{"formula": "ordered Cs₀.₂₅Li₀.₇₅Cl", "sg": "No. 119", "xc": "hybrid DFT (HSE06)", "calculated least direct gap [eV]": 6.99}
{"formula": "Ba₄N₂Te", "sg": "No. 10", "xc": "hybrid DFT (HSE06)", "calculated least direct gap [eV]": 0.97}
{"formula": "Mg₂MnO₃", "sg": "No. 164", "xc": "r2SCAN+U", "calculated least direct gap [eV]": 3.28}